Sc₂Mn₄Si₅ in Ibam / DFT-r2SCAN / total magnetic moment per atom 0.00 Bohr magnetons per atom
Rb2HgTe in Fm-3m / DFT-PBEsol / hole effective mass (harmonic mean over directions) 0.623 m₀ / Voigt–Reuss–Hill shear modulus 8.99 GPa / VRH-averaged elastic modulus E 22.57 GPa / elastic constant C11 22.88 GPa / elastic constant C12 11.65 GPa
LaGaTe2 in P21/m / r2SCAN+rVV10 / phonon cut-off frequency ν_max 197 cm-1 / highest zone-center longitudinal optical phonon frequency 194 cm-1 / mean phonon frequency 100 cm-1 / Debye temperature ΘD based on the mean phonon frequency ⟨ω⟩ 191 K / largest gap in the vibrational density of states (VDOS) 23 cm-1 / E_ZPE 18.5 meV/atom
LaY2C6 in C2/m / DFT-r2SCAN / elastic stiffness C44 59.9 GPa / elastic stiffness C55 110 GPa / elastic stiffness C66 28.2 GPa / elastic stiffness C15 -108 GPa / elastic stiffness C25 26.2 GPa / elastic stiffness C35 -5.1 GPa
SrAs₂ in P2₁/m / r2SCAN+rVV10 / elastic stiffness C11 82.9 GPa / elastic stiffness C12 37.0 GPa / elastic stiffness C13 31.7 GPa / elastic stiffness C22 96.9 GPa / elastic stiffness C23 32.6 GPa / elastic stiffness C33 64.5 GPa
gallium selenide in C2/m, bands: hse06, direction: fastest, kelvin: 300, field: 100, length: 50, height: 0.06 / ensemble Monte Carlo (on r2SCAN's valleys corrected by HSE06, with an input set by hand) (remark: with an input chosen by hand) / electron drift mobility in the field direction from Monte Carlo simulation 250 cm² V⁻¹ s⁻¹
CuNb3O8 in P21/c, O vacancy, site 4e at 0.15 0.07 0.45 / r2SCAN with HSE06 band edges (remark: further charges may be stable) / (0/2+) charge transition level above the VBM 0.98 eV / (0/2+) charge transition level below the CBM 0.80 eV / (2-/0) charge transition level above the VBM 1.42 eV
FeIr₄Zn₂Sn in P4/mmm / DFT-r2SCAN / d ln μ/d ln V of the magnetic moment μ 0.36 / bulk modulus 235 GPa
Pd₃P₂Se₆S₂ in P3̄m1, temperature: 600 K / r2SCAN+rVV10 / phonon frequency below which 50% of the heat is carried for a grain size of 100 nm 29 cm-1 / phonon frequency below which 90% of the heat is carried for a grain size of 100 nm 96 cm-1
stannite CuZn₂GaSe₄ in I4̄2m, (102) facet / the study of adsorption in HSE06+D4 (starting from r2SCAN's structures) / adsorption energy E_ads of CO calculated using HSE06 with the D4 dispersion correction -0.69 eV
ordered Mg₀.₅Zn₀.₅S₀.₅Se₀.₅ in P4̄m2, (001) biaxial strain, ε = +3% / r2SCAN+D4 (remark: without LO-TO splitting) / maximum zone-center phonon frequency (no LO-TO splitting) 367 cm-1
GaAlN2 in Pmc21, holes / HSE06+SOC / Seebeck coefficient (1e+18 cm⁻³ doping, 600 K) 738 μV K⁻¹ / Seebeck coefficient (1e+19 cm⁻³ doping, 600 K) 540 μV K⁻¹ / Seebeck coefficient (1e+20 cm⁻³ doping, 600 K) 344 μV K⁻¹ / Seebeck coefficient (1e+21 cm⁻³ doping, 600 K) 166 μV K⁻¹
Ta₂Sn in I4/mmm, (110) facet, 10.0 Å slab / DFT-HSE06 / workfunction 4.44 eV
Ag₃Au₈Al₂ in P2/m / DFT-r2SCAN / volume 18.4 A^3/atom
Ge–GaAs₀.₉₃₇₅P₀.₀₆₂₅ heterointerface on a (110) Ge substrate / HSE06+SOC / valence band offset Ev(Ge) − Ev(GaAs₀.₉₃₇₅P₀.₀₆₂₅) 0.601 eV / theoretical Eg(Ge) 0.716 eV / theoretical Eg(GaAs₀.₉₃₇₅P₀.₀₆₂₅) 1.350 eV
Sc₃Co₂Pd in P4/mmm / DFT-HSE06 / theoretical Eg 0.00 eV
HfSnO4 in I41/a / r2SCAN+SOC / energy separation of the spin-split valence bands 0.00 meV / valence-band linear Rashba/Dresselhaus spin-splitting coefficient 0.00 eV Å / spin-orbit-induced spin splitting in the conduction band 0.00 meV / spin-splitting coefficient α for conduction electrons 0.00 eV Å
Na₅CoO₂(CO₃) in P2 / DFT-HSE06 / theoretical smallest direct band-gap energy Eg,dir 2.82 eV
GaMoF₆ in R3̄ / r2SCAN+U / m(Mo) 1.78 Bohr magnetons
KTcBr₆Cl in P1 / r2SCAN+rVV10 / energy above the convex hull 103 meV/atom / E_coh per atom 2.74 eV atom⁻¹ / mass density 3.73 g cm⁻³
ZnGa₃ON₃ in P1, silicon replacing gallium (SiGa), at (0.16, 0.83, 0.75), Wyckoff 1a / r2SCAN with HSE06 band edges (remark: further charges may be stable) / (0/+) charge transition level below the CBM 0.03 eV
HfTeSe in C2/m / r2SCAN+rVV10 / elastic stiffness C44 32.2 GPa / elastic stiffness C55 18.9 GPa / elastic stiffness C66 19.0 GPa / elastic stiffness C15 -1.4 GPa / elastic stiffness C25 -6.7 GPa / elastic stiffness C35 -23.1 GPa
HfCl2F2 in P2/c / r2SCAN+rVV10 shifted to the HSE06 gap / refractive index at 589 nm at 34° to the c axis 1.59 / b-axis refractive index at 589 nm 1.71 / n(589 nm) at 42° from the a axis 1.80
MnCo₄Ga₃ in Pmmm, (100) biaxial strain, ε = +1.6% / PBEsol+DMFT / theoretical Eg 0.00 eV